Calculated properties

CuInAl4O8 (space group F-43m, no. 216), neutral copper vacancy, 56-atom host supercell, chemical potentials taken from the elemental phases / r2SCAN+D3(BJ) / formation energy: 0.1 eV
CaMg2Zn (space group Cmcm, no. 63) / r2SCAN / single-crystal elastic constant C11: 45.4 GPa / single-crystal elastic constant C12: 32.7 GPa / single-crystal elastic constant C13: 35.3 GPa / single-crystal elastic constant C22: 61.0 GPa / single-crystal elastic constant C23: 15.4 GPa / single-crystal elastic constant C33: 66.7 GPa
Hf5NbRu4 (space group P4/mmm, no. 123), (101) facet, 12.6 Å slab / PBEsol / density of electronic states g(E) within roughly 0.2 eV on either side of the Fermi level: 0.602 states/eV per atom
Sr2Mg3Ga2 (space group C2/m, no. 12) / r2SCAN / volume per atom: 27 Å³ per atom
F-43m AgI(110)/P-4m2 InGaSb2(112) [zincblende (110)] heterostructure, lattice match 2 / r2SCAN+rVV10 (remark: not checked against measurements) / barrier height for holes going from AgI to InGaSb2: -0.91 eV / barrier height for electrons going from InGaSb2 to AgI: 0.79 eV
Mn3FeO8 (space group R-3m, no. 166) / r2SCAN+U+rVV10 / energy above the ground-state hull: 147 meV atom⁻¹ / theoretical density: 4.65 g/cm3
Be4PoSe3 (space group Pmn21) / HSE06 / calculated minimum direct energy gap: 1.95 eV / bandgap calculated with spin–orbit coupling (SOC): 1.69 eV
C8H4FN3O3 (space group P-1, no. 2) / r2SCAN+rVV10 / ΔEf: -0.3 eV per atom
Mg2ZnO3 (space group P-3m1, no. 164), oxygen vacancy, 2d (1/3, 2/3, z) with z = 0.83 / r2SCAN with HSE06 band edges (remark: further charges may be stable) / transition level ε(2+/1+) measured from the VBM: 2.66 eV / transition level ε(2+/1+) measured down from the CBM: 2.30 eV / transition level ε(1+/0) measured from the VBM: 2.97 eV / transition level ε(1+/0) measured down from the CBM: 2.00 eV
NaTl2GdF6 (space group I4/m) / r2SCAN / EFG tensor eigenvalue Vzz for Na: 0.081 ×10²¹ V/m² / electric field gradient asymmetry η at the sodium nucleus: 0.00 / magnitude of CQ(Na): 0.204 MHz / frequency of the uppermost Na NQR line: 0.102 MHz / EFG tensor eigenvalue Vzz for Tl: -5.87 ×10²¹ V/m² / electric field gradient asymmetry η at the thallium nucleus: 0.00
CsScH2P2O8 (space group P21/c), +1.5% uniaxial strain along [100] / HSEsol+SOC (remark: doubtful) / directionally averaged hole effective mass (harmonic mean): 3.077 m₀
anatase titanium dioxide, aluminum at an interstitial site / r2SCAN with HSE06 band edges (remark: further charges may be stable) / transition level ε(3+/2+) measured from the VBM: 3.60 eV / transition level ε(3+/2+) measured down from the CBM: 0.04 eV / transition level ε(2+/1+) measured down from the CBM: 0.02 eV / transition level ε(1+/0) measured down from the CBM: 0.00 eV